Simulation summary

1. KCuCoS2 [I-4m2]: r²SCAN, by a search for non-collinear orders net moment μ_net with unconstrained spin directions 0.00 μB per formula unit
2. MnIrSi [Pnma]: r²SCAN, by a search for non-collinear orders net moment μ_net with unconstrained spin directions 0.00 μB per formula unit
3. Mn3WO6 [R3]: r²SCAN+U, by a search for non-collinear orders net moment μ_net with unconstrained spin directions 0.00 μB per formula unit